We ran first-order quasi-harmonic phonons in HSE06 (with r²SCAN's k-mesh correction) on orthorhombic Zr4GaC2 in Cmcm and found that its mean linear thermal expansion at 300 K by HSE06 is 6.3 10⁻⁶/K, its mean linear thermal expansion from 300 to 1000 K by HSE06 is 7.04 10⁻⁶/K, its mean Grüneisen parameter at 300 K by HSE06 is 1.40, its thermal pressure coefficient at 300 K by HSE06 is 3.02 MPa/K, its Reuss bulk modulus at 300 K by HSE06 is 158.4 GPa and its heat capacity at constant pressure at 300 K by HSE06 is 150.5 J/(mol K).

When hexagonal Cu3Ga in P63/mmc is calculated with first-order quasi-harmonic phonons in HSE06 (with r²SCAN's k-mesh correction), the mean linear thermal expansion at 300 K by HSE06 is 19.7 10⁻⁶/K, the mean Grüneisen parameter at 300 K by HSE06 is 2.25, the thermal pressure coefficient at 300 K by HSE06 is 7.09 MPa/K, the Reuss bulk modulus at 300 K by HSE06 is 112.9 GPa, the heat capacity at constant pressure at 300 K by HSE06 is 100.0 J/(mol K) and the volume at 300 K with vibrations by HSE06 is 12.85 Å³ per atom.